DFT results

Task: estimate the r²SCAN result for Ti2Ge (P-62m, hexagonal).
Answer: computed E_gap 0.0 eV

Task: estimate the r2SCAN+rVV10 result for UAg2Rb2S4 (C2/m, monoclinic).
Answer: effective electron mass at 6° to the a direction 2.0 m_e, electron effective mass along the b axis 2.9 m_e and electron effective mass at 6° from the normal to the ab plane 9.4 m_e

Task: estimate the an index that was given by hand result for kesterite ZnAg2SiSe4 (gap: HSE06, wavelength: 248, period: 100, width: 30, height: 150) (remark: with an index that was given by hand).
Answer: wire-grid polarizer extinction ratio at 248 nm 54.5 dB, WGP transmittance at 248 nm 41 %, film refractive index at 248 nm 2.77 and film k at 248 nm 1.54

Q: What does r2SCAN+rVV10 give for AgSb4Te7 (P-3m1) (remark: metallic, and in good metals electrons carry most of the heat)?
A: The K/μ is 2.17, the longitudinal sound velocity v_L is 2.84 km s⁻¹, the transverse sound velocity is 1.52 km s⁻¹, the average sound velocity is 1.69 km s⁻¹, the Debye temperature is 160 K and the minimum lattice contribution to the thermal conductivity is 0.33 W/(m K).

Q: What does r2SCAN+rVV10 give for AgC3N2H6S (P-1, triclinic)?
A: The vibrational contribution to the free energy at 50 K is 202 meV atom⁻¹, the vibrational contribution to the free energy at 100 K is 199 meV atom⁻¹, the vibrational contribution to the free energy at 200 K is 190 meV atom⁻¹, the vibrational contribution to the free energy at 298 K is 177 meV atom⁻¹, the vibrational contribution to the free energy at 600 K is 113 meV atom⁻¹ and the vibrational contribution to the free energy at 1000 K is -9 meV atom⁻¹.

Task: estimate the r2SCAN with HSE06 band edges result for a Cr(Zn) center in Zn2SrBaO2Se2 (P3m1, trigonal) (Wyckoff 1c, x = 2/3, y = 1/3, z = 0.77) (remark: further charges may be stable).
Answer: ZPL position for hole capture by a center of charge 0 1.59 eV, lattice relaxation energy for hole capture by the 0 charge state 0.63 eV, average phonon energy ⟨ħω⟩ for hole trapping at a defect of charge 0 46 meV, lower bound on the Huang–Rhys factor S for hole capture in charge state 0 13.8, classical hole capture barrier (q = 0) 0.36 eV and vertical emission energy for radiative hole capture by the 0 state 0.96 eV

Task: estimate the r2SCAN+rVV10 result for fluorophenol (P2_1, monoclinic).
Answer: computed smallest direct band-gap energy E_g,dir 4.13 eV

Task: estimate the HSE06 + SOC result for free holes in α-cadmium chromate.
Answer: Seebeck coefficient (1e+18 cm⁻³ doping, 600 K) 658 uV/K, Seebeck coefficient (1e+19 cm⁻³ doping, 600 K) 460 uV/K, Seebeck coefficient (1e+20 cm⁻³ doping, 600 K) 271 uV/K and Seebeck coefficient (1e+21 cm⁻³ doping, 600 K) 137 uV/K